Computed values

BaPd2GeAs (I4/mmm), (100) surface, 4.4 Å film by r2SCAN meta-GGA -> surface energy per unit area 1.01 J m-2
La3LuBeS7 (P63), at 600 K by r2SCAN meta-GGA -> a-axis κph within one 100 nm crystallite 0.71 W m⁻¹ K⁻¹, b-axis lattice thermal conductivity of a single 100 nm grain 0.71 W m⁻¹ K⁻¹, c-axis lattice thermal conductivity of a single 100 nm grain 1.2 W m⁻¹ K⁻¹